At the r²SCAN+rVV10 level, GaNH2 (P3m1) shows a H 1s orbital occupancy per atom of 0.8 and a centre of gravity of the occupied H 1s states with respect to the top of the valence band of -2.60 eV.